## monoclinic K3VF6 (C2/m)
r2SCAN+U shifted to the HSE06 gap results
direct absorption edge (α = 1 μm⁻¹): 7.41 eV
calculated offset of the absorption onset above the band gap: 3.71 eV
direct absorption edge (α = 10 μm⁻¹): 7.66 eV
absorption coefficient at 589 nm from direct transitions: 0.00 per μm
photovoltaic efficiency limit of a 0.5 μm film from direct optical transitions: 0.1 %

## monoclinic Li(NH3)2Br (C2/c)
r2SCAN+rVV10 shifted to the HSE06 gap results
direct absorption edge (α = 1 μm⁻¹): 5.63 eV
calculated offset of the absorption onset above the band gap: 0.15 eV
direct absorption edge (α = 10 μm⁻¹): 6.29 eV
absorption coefficient at 589 nm from direct transitions: 0.00 per μm
photovoltaic efficiency limit of a 0.5 μm film from direct optical transitions: 0.0 %

## tetragonal Sr3Sc2O5Te (P4/mmm)
r2SCAN shifted to the HSE06 gap results
direct absorption edge (α = 1 μm⁻¹): 3.55 eV
calculated offset of the absorption onset above the band gap: 0.38 eV
direct absorption edge (α = 10 μm⁻¹): 4.56 eV
absorption coefficient at 589 nm from direct transitions: 0.00 per μm
photovoltaic efficiency limit of a 0.5 μm film from direct optical transitions: 1.1 %

## triclinic C13H16N4O3 (P-1)
r2SCAN+rVV10 shifted to the HSE06 gap results
direct absorption edge (α = 1 μm⁻¹): 4.83 eV
calculated offset of the absorption onset above the band gap: 0.06 eV
direct absorption edge (α = 10 μm⁻¹): 4.84 eV
absorption coefficient at 589 nm from direct transitions: 0.00 per μm
photovoltaic efficiency limit of a 0.5 μm film from direct optical transitions: 0.0 %

## CuH8C10O4F6 (P-1)
r2SCAN+rVV10 shifted to the HSE06 gap results
direct absorption edge (α = 1 μm⁻¹): 4.78 eV
calculated offset of the absorption onset above the band gap: 0.92 eV
direct absorption edge (α = 10 μm⁻¹): 4.81 eV
absorption coefficient at 589 nm from direct transitions: 0.00 per μm
photovoltaic efficiency limit of a 0.5 μm film from direct optical transitions: 0.0 %

## monoclinic Rb2AcScS4 (P2/m)
r2SCAN+rVV10 shifted to the HSE06 gap results
direct absorption edge (α = 1 μm⁻¹): 3.24 eV
calculated offset of the absorption onset above the band gap: 0.22 eV
direct absorption edge (α = 10 μm⁻¹): 3.60 eV
absorption coefficient at 589 nm from direct transitions: 0.00 per μm
photovoltaic efficiency limit of a 0.5 μm film from direct optical transitions: 2.6 %

## C2H4AgN5O5 (Cc)
r2SCAN+rVV10 shifted to the HSE06 gap results
direct absorption edge (α = 1 μm⁻¹): 4.68 eV
calculated offset of the absorption onset above the band gap: 0.09 eV
direct absorption edge (α = 10 μm⁻¹): 5.07 eV
absorption coefficient at 589 nm from direct transitions: 0.00 per μm
photovoltaic efficiency limit of a 0.5 μm film from direct optical transitions: 0.0 %

## C6H10Cu4I4N8S2 (P-1)
r2SCAN+rVV10 shifted to the HSE06 gap results
direct absorption edge (α = 1 μm⁻¹): 3.15 eV
calculated offset of the absorption onset above the band gap: 0.06 eV
direct absorption edge (α = 10 μm⁻¹): 4.23 eV
absorption coefficient at 589 nm from direct transitions: 0.00 per μm
photovoltaic efficiency limit of a 0.5 μm film from direct optical transitions: 2.9 %

## triclinic Ba2(HF2)(PF6)F2 (P-1)
r2SCAN shifted to the HSE06 gap results
direct absorption edge (α = 1 μm⁻¹): 8.77 eV
calculated offset of the absorption onset above the band gap: 0.39 eV
direct absorption edge (α = 10 μm⁻¹): 10.36 eV
absorption coefficient at 589 nm from direct transitions: 0.00 per μm
photovoltaic efficiency limit of a 0.5 μm film from direct optical transitions: 0.0 %

## triclinic C13H16N2O3Pd (P-1)
r2SCAN+rVV10 shifted to the HSE06 gap results
direct absorption edge (α = 1 μm⁻¹): 4.28 eV
calculated offset of the absorption onset above the band gap: 0.15 eV
direct absorption edge (α = 10 μm⁻¹): 4.69 eV
absorption coefficient at 589 nm from direct transitions: 0.00 per μm
photovoltaic efficiency limit of a 0.5 μm film from direct optical transitions: 0.0 %

## monoclinic Tl3Zn2CrF9 (C2/m)
r2SCAN+U shifted to the HSE06 gap results
direct absorption edge (α = 1 μm⁻¹): 3.05 eV
calculated offset of the absorption onset above the band gap: 0.19 eV
direct absorption edge (α = 10 μm⁻¹): 5.90 eV
absorption coefficient at 589 nm from direct transitions: 0.00 per μm
photovoltaic efficiency limit of a 0.5 μm film from direct optical transitions: 3.1 %

## monoclinic InCl3 (C2/m)
r2SCAN+rVV10 shifted to the HSE06 gap results
direct absorption edge (α = 1 μm⁻¹): 5.05 eV
calculated offset of the absorption onset above the band gap: 0.13 eV
direct absorption edge (α = 10 μm⁻¹): 5.48 eV
absorption coefficient at 589 nm from direct transitions: 0.00 per μm
photovoltaic efficiency limit of a 0.5 μm film from direct optical transitions: 0.0 %